| crystal | symmetry | theory | ω_max (r2SCAN) [1/cm] | lowest wavenumber of the cell-doubling phonons calculated with r2SCAN (negative if imaginary) [1/cm] | ω_upper/ω_lower of the lowest phonon gap (r2SCAN, 1 if none) | volumetric lattice heat capacity CV/V at 298 K from r2SCAN harmonic phonons [MJ/(m³·K)] |
|---|---|---|---|---|---|---|
| Sc5Si4 | #92 | r2SCAN, harmonic | 379 | 53 | 1.04 | 1.962 |
| Tl2Cr3Te6 | C2/m | r2SCAN, harmonic | 228 | 23 | 1.57 | 1.326 |